DFT results

[r2SCAN] YAg6Sn6 in Immm: states at Fermi level with spin-orbit coupling = 0.30 per eV per atom
[r2SCAN+rVV10] monoclinic C21H15FO2 in P2_1: field gradient Vzz (F) = 27.2 ×10²¹ V/m², field gradient's asymmetry (F) = 0.18
[r2SCAN+rVV10] Fm-3m YP(100) on P63/mmc Ru(10-10): work of separation = 3.19 J/m², shortest distance across = 2.43 Å, contact potential = -0.872 eV
[r2SCAN] trigonal Ge5 O12 Sn1(11-20) surface in P-31m: surface energy = 1.31 J/m2
[r2SCAN+rVV10] monoclinic Sb2 Te5 in C2/m: volume = 39.2 Å³/atom
[r2SCAN+rVV10] tetragonal cobalt(II) telluride in P4/nmm: largest atomic moment = 1.59 μB, magnetisation = 0.00 T, size of the spin polarisation at Fermi level = 0.00 %, lead of parallel spins over the best other order = -26 meV per magnetic atom
[r2SCAN] orthorhombic Al3 V13 in Amm2: volume = 13.8 Å³/atom
[r2SCAN with HSE06 band edges] trigonal Ge1 Mg1 O6 Te1 in P-31c, antimony-on-tellurium substitution, reservoirs: phases into which the host would decompose (remark: further charges may be stable): formation energy with Fermi level in mid gap = 1.40 eV
[r2SCAN] hexagonal In2 S1 Se2 in P6_1: bulk modulus = 24 GPa
[r2SCAN+rVV10] monoclinic Cl6 K1 Rb3 Tl2 in C2/m: volume = 33.3 Å³/atom
[PBEsol] La3NTe3 in C2/m: energy of formation = -1.61 eV/atom
[r2SCAN+rVV10 with HSE06 band edges] monolayer PtTe2 on Pt(111) (remark: this method failed a lab check: a barrier's change between two contacts, against spectra): electron barrier = 0.994 eV, hole barrier = -0.343 eV
[r2SCAN] orthorhombic Pd4 Pt1 Zn3 in Pmmm: mean Bader charge (Pd) = -0.29 e, mean Bader charge (Pt) = -0.45 e, mean Bader charge (Zn) = 0.54 e
[r2SCAN+rVV10] monoclinic Ge2 Se1 Te1 in Pm: volume = 25.5 Å³/atom
[r2SCAN] orthorhombic Ba1 Eu1 Ga4 O8 in Imm2: magnetisation = 0.39 T, spin polarisation at Fermi level = 91 %
[r2SCAN] tetragonal Co1 W2 in I4/mcm (remark: without LO-TO splitting): top optical phonon = 357 cm-1
[r2SCAN] cubic Ba3 Rh4 Zn4(4 1 1) surface in I-43m: surface energy = 1.06 J/m2
[r2SCAN] Co3PtAl4 in P4/mmm: volume = 12.3 Å³/atom
[MACE-MPA-0+D3(BJ) (machine-learned potential)] LuSc3S3O4 in Amm2: volume = 14.3 Å³/atom
[r2SCAN+rVV10] R-3m RbLuS2(0001) on P4/nmm BaHI(001): work of separation = 0.13 J/m², shortest distance across = 3.85 Å, interface dipole = -1.06 eV
[r2SCAN] monoclinic zinc molybdate in C2/m (remark: has imaginary modes): most imaginary phonon frequency = -40 cm-1, highest phonon frequency = 1013 cm-1, highest longitudinal phonon frequency at gamma = 1012 cm-1
[r2SCAN] pyrite-type OsS2 in Pa-3: energy above hull = 0.0 meV/atom, cohesive energy = 5.17 eV/atom, density = 9.42 g/cm³, formation energy with spin-orbit coupling = -0.481 eV/atom; vs expt.: cohesive energy = 5.11 eV per atom (heats of formation), density = 9.47 g/cm³ (cubic), formation enthalpy = -35 kcal/mol (298 K)
[r2SCAN+rVV10] hexagonal Au1 Ba1 Bi1 in P6_3/mmc: reflectance (450 nm) = 42 %, reflectance (550 nm) = 51 %, reflectance (633 nm) = 55 %, reflectance (650 nm) = 55 %
[r2SCAN and r2SCAN+rVV10] TlAgTeO3 in Iba2 (remark: signs depend on the cell's orientation): Pockels coefficient (r13) = -1.87 pm/V, Pockels coefficient (r23) = -1.87 pm/V, Pockels coefficient (r42) = -1.79 pm/V, Pockels coefficient (r51) = -1.35 pm/V, Pockels coefficient (r33) = 0.93 pm/V
[r2SCAN+rVV10] rhombohedral Cs1 Er1 I6 Li2 in R-3: volume = 43.5 Å³/atom
[HSE06 + SOC] tetragonal B2 C2 Ca1 in I4/mcm: undoped conductivity over relaxation time (600 K) = 0.00085 ×10¹⁸ per Ω m s, undoped conductivity over relaxation time (900 K) = 0.039 ×10¹⁸ per Ω m s
[r2SCAN] tetragonal Au1 Cu1 F4 in I4/mcm: electrons per atom (filled shells, Cu 3d) = 9.5, band centre from the Fermi level (filled shells, Cu 3d) = -0.86 eV, electrons per atom (filled shells, Au 5d) = 8.9, band centre from the Fermi level (filled shells, Au 5d) = -3.91 eV, electrons per atom (filled shells, F 2p) = 5.6, band centre from the Fermi level (filled shells, F 2p) = -5.20 eV
[r2SCAN] triclinic Br1 Lu1 Mo1 O4 in P-1: lowest optical phonon at the zone centre (negative if imaginary) = 49.67 cm⁻¹
[r2SCAN shifted to the HSE06 gap] SrAg(SeO3)2 in C2/c: refractive index at 589 nm (at 21° from a) = 1.77, refractive index at 589 nm (at 22° from c) = 2.08, refractive index at 589 nm (along b) = 2.76
[r2SCAN shifted to the HSE06 gap] rhombohedral F6 Mg1 Re1 in R-3: refractive index at long wavelengths = 1.51, electronic permittivity = 2.29, refractive index at 589 nm = 1.52, birefringence at long wavelengths = 0.003, birefringence at 589 nm = 0.003, Abbe number = 71
[r2SCAN] monoclinic Ca1 Ge1 O5 Si1 in C2/c: energy of formation = -2.74 eV/atom
[r2SCAN + SOC] monoclinic Cs1 O1 Tl1 in C2/m: valence spin splitting = 0.00 meV, valence spin splitting coefficient α = 0.00 eV Å, conduction spin splitting = 0.00 meV, conduction spin splitting coefficient α = 0.00 eV Å